At the r²SCAN+rVV10 level, CsBrF [I4/mmm] shows a conventional cell volume of 357.2 Å³, a number of formula units Z of 4 and a volume per atom of 29.77 Å³.
At the PET-OMat-S (machine-learned potential) level, alpha-silver orthovanadate shows a unit-cell volume (Z = 4) of 489.5 Å³.
At the r2SCAN level, Ge$_3$C [P2/m] shows a volume of the unit cell (Z = 2) of 140.3 Å³ and a volume per atom of 17.54 Å³.
At the HSE06 level, Sr$_2$Ca$_2$Sb$_2$Te [I4/mmm] shows a unit cell volume of 544.2 Å³, a number of atoms in the cell of 14 and a volume per atom of 38.87 Å³.